First-principles data

| formula | space group | case | theory | remark | result |
|---|---|---|---|---|---|
| laitakarite (Bi4Se3) | #166 | - | r2SCAN | doubtful: it includes the strain energy of another functional's geometry | ΔHf -0.3 eV/atom |
| BiRhP | #14 | - | r2SCAN | - | N(EF) with SOC 0.04 per eV per atom |
| Ca3W2O9 | R-3m | - | PBEsol | - | softest optical mode frequency at q = 0 (negative if unstable) -155.3 cm^-1; ε∞ (isotropic average) 5.197; directionally averaged long-wavelength refractive index 2.280; birefringence (ne − no) -0.117 |
| NiCoP6 | #12 | spin-orbit: if heavy | r2SCAN with the coupling to phonons | - | r2SCAN electronic specific heat coefficient γ, including any spin-orbit correction 14.47 mJ/(mol K²) |
| LaAg2Al2 | I4/mmm | -0.75% biaxial strain in the (110) plane | HSE06 | - | softest optical mode frequency at q = 0 (negative if unstable) 57.06 cm^-1 |
| orthorhombic MnDyO3 | - | - | r2SCAN+U | 4f levels left out | formation energy relative to the convex hull 0.0 meV per atom; ρ 7.79 g/cm³; net magnetic moment excluding 4f moments 4 μB per formula unit |
| Al8Mo3 (1 1 3) surface | #12 | Mo-terminated, with MoAl8 beneath | r2SCAN | - | direction-averaged surface stress (tensile positive) 2.1 N/m |
| AlGaN2 | #26 | oxygen replacing nitrogen (ON), 2b lattice site, (x, y, z) = (0.5, 0.34, 0.87), growth limit where this defect forms most easily | r2SCAN with HSE06 band edges | further charges may be stable | formation energy ΔEf with the Fermi level at the center of the bandgap 0.32 eV |
| TiHf3Sb2 | #71 | - | r2SCAN | - | net spin moment 0.0 μ_B/atom |
| Bi2In15Ba2 | #166 | - | r2SCAN | - | shortest In–In distance 3.08 Å; shortest In–Bi bond length 3.19 Å; shortest Ba–In bond length 3.69 Å |
| Fe2Ta | #194 | - | r2SCAN | - | reflectance dip wavelength 700 nm; reflectance at the dip minimum 57 % |
| SbOBr | #129 | at the lattice parameters of AmOBr | rev-vdW-DF2 | - | ⟨dNN⟩ 2.584 Å; mean bond length between the Sb site and its 4 nearest neighbours 2.296 Å |
| Tb2CdTe4 | Fd-3m | (111) surface | r2SCAN+rVV10 | - | surface formation energy 0.6 J/m² |
| W2CuYO8 | #13 | - | r2SCAN+rVV10 | - | ρ 7.51 g/cm³; signed distance to the hull of all other phases (positive above) 15 meV per atom; cohesive energy Ec 6.51 eV/atom |
| CuLa3Ge2 | #62 | - | r2SCAN | - | V/N 27 Å³ per atom |
| SnF2 | #164 | - | r2SCAN+rVV10 | - | hole effective mass in the ab plane 1.6 m_e; c-axis hole effective mass 6.1 m_e |